First-principles data

Within r2SCAN+rVV10, C8H3BrO4Zn (space group P21/c) is found to have a shear modulus of 8.6 GPa, a Young's modulus (Y) of 21.8 GPa, a Poisson ratio (ν) of 0.26, a density of 2.52 g cm⁻³, a bulk modulus of 14.4 GPa and a universal anisotropy of 4.0.
Within r2SCAN+U, FeRhO4 (space group P21/c) is found to have a shear modulus of 86.4 GPa, a Young's modulus (Y) of 226 GPa, a Poisson ratio (ν) of 0.31, a density of 6.00 g cm⁻³, a bulk modulus of 188 GPa and a universal anisotropy of 2.2.
HfZrPd (space group P4/nmm) was studied in r2SCAN, where its shear modulus equals 53.8 GPa, its Young's modulus (Y) equals 143 GPa, its Poisson ratio (ν) equals 0.33, its density equals 10.6 g cm⁻³, its bulk modulus equals 136 GPa and its universal anisotropy equals 0.66.
Within r2SCAN, Ca2Zn4AlSi3 (space group P-4m2) is found to have a shear modulus of 44.9 GPa, a Young's modulus (Y) of 112 GPa, a Poisson ratio (ν) of 0.25, a density of 4.18 g cm⁻³, a bulk modulus of 74.6 GPa and a universal anisotropy of 0.17.
LaAu (space group Cmcm) was studied in r2SCAN+rVV10, where its shear modulus equals 18 GPa and its Young's modulus (Y) equals 51 GPa.
TaAu (space group P4/mmm) was studied in r2SCAN, where its shear modulus equals 83 GPa and its Young's modulus (Y) equals 221 GPa.
La2Pd4SnGe3 (space group P-4m2) was studied in r2SCAN, where its shear modulus equals 34.3 GPa, its Young's modulus (Y) equals 93.3 GPa, its Poisson ratio (ν) equals 0.36, its density equals 8.52 g cm⁻³, its bulk modulus equals 111 GPa and its universal anisotropy equals 0.75.
Zr2RhGe (space group Pmc21) was studied in r2SCAN, where its shear modulus equals 57.3 GPa, its Young's modulus (Y) equals 152 GPa, its Poisson ratio (ν) equals 0.33, its density equals 7.92 g cm⁻³, its bulk modulus equals 145 GPa and its universal anisotropy equals 0.90.
Within r2SCAN, Y3IrPd2Al3 (space group P-62m) is found to have a shear modulus of 35.3 GPa, a Young's modulus (Y) of 95.4 GPa, a Poisson ratio (ν) of 0.35, a density of 7.06 g cm⁻³, a bulk modulus of 105 GPa and a universal anisotropy of 0.20.
Within r2SCAN+U, pyrochlore Dy2V2O7 is found to have a shear modulus of 99.7 GPa, a Young's modulus (Y) of 259 GPa, a Poisson ratio (ν) of 0.30, a density of 7.17 g cm⁻³, a bulk modulus of 216 GPa and a universal anisotropy of 0.10.
Cu4In2GaAlS8 (space group P-4) was studied in r2SCAN, where its shear modulus equals 32 GPa and its Young's modulus (Y) equals 85 GPa.
Within r2SCAN, fluorite-type PtGa2 (space group Fm-3m) is found to have a shear modulus of 24 GPa and a Young's modulus (Y) of 69 GPa.